Calculated properties

Calculations on ordered In₀.₅Al₀.₅P in Pmc2₁ with r2SCAN+rVV10 yield a volume of the conventional unit cell (8 atoms) of 182.3 Å³.
With PET-OMat-S (machine-learned potential), we obtain for ZrTaN in P4/nmm a volume of the conventional unit cell of 87.47 Å³ and a number of formula units Z of 2.
With PET-OMAD-S (machine-learned potential), we obtain for pyrite-type osmium diselenide a volume of the conventional unit cell (Z = 4) of 209.0 Å³.
With r2SCAN+rVV10, we obtain for rock-salt GeSe in Fm-3m a volume of the conventional unit cell of 175.5 Å³ and a number of formula units Z of 4.